formula, space group, case, functional, E_ads(H) from HSE06 [eV], E_ads(S) from HSE06 [eV], HSE06 adsorption energy of H relative to that of S [eV]
Zr5TiN6, P63/mcm, (11-20) surface, the study of adsorption in HSE06 (starting from r2SCAN's structures), -1.11, -2.98, 1.87